DFT results

Compound & Space group & Case & Functional & Result & lab value \\
\hline
ZnCo$_{3}$S$_{4}$ & I-42m & - & harmonic phonons (r2SCAN, with PBEsol+U's Born charges) & zero-point vibrational energy (ZPVE) from the r2SCAN meta-GGA 42.5 meV per atom; entropy of lattice vibrations at 298 K at the r2SCAN level 220.0 J/(mol K); isochoric heat capacity at 298 K from r2SCAN harmonic lattice dynamics 177.6 J/(mol K) & - \\
FeSi-type RuSi & P213 & - & r2SCAN, harmonic & zero-point vibrational energy (ZPVE) from the r2SCAN meta-GGA 50.4 meV per atom; entropy of lattice vibrations at 298 K at the r2SCAN level 44.6 J/(mol K) & - \\
Cu$_{2}$GeS$_{3}$ & Imm2 & - & r2SCAN, harmonic & zero-point vibrational energy (ZPVE) from the r2SCAN meta-GGA 38.3 meV per atom; entropy of lattice vibrations at 298 K at the r2SCAN level 183.6 J/(mol K) & Cu2GeS3 (Cc): standard entropy = 189 J/(mol K) (298 K, EMF) \\
Li$_{3}$O$_{2}$ & P6$_{3}$/mmc & element: O & harmonic phonons (r2SCAN, with PBEsol's Born charges) & zero-point vibrational energy (ZPVE) from the r2SCAN meta-GGA 72.5 meV per atom; entropy of lattice vibrations at 298 K at the r2SCAN level 76.0 J/(mol K); isochoric heat capacity at 298 K from r2SCAN harmonic lattice dynamics 92.0 J/(mol K); O phonon band center from r2SCAN 330 cm^-1; r²SCAN average force constant of oxygen 120 N/m & - \\
CdInAsS & R3m & - & r2SCAN+rVV10, harmonic & zero-point vibrational energy (ZPVE) from the r2SCAN meta-GGA 29.5 meV per atom; entropy of lattice vibrations at 298 K at the r2SCAN level 151.2 J/(mol K) & - \\
Nb$_{6}$InSi & F4$_{1}$32 & - & r2SCAN, harmonic & zero-point vibrational energy (ZPVE) from the r2SCAN meta-GGA 30.1 meV per atom; entropy of lattice vibrations at 298 K at the r2SCAN level 268.8 J/(mol K) & - \\
CuGeAs2 & I-42d & - & r2SCAN, harmonic & zero-point vibrational energy (ZPVE) from the r2SCAN meta-GGA 31.0 meV per atom; entropy of lattice vibrations at 298 K at the r2SCAN level 138.4 J/(mol K) & - \\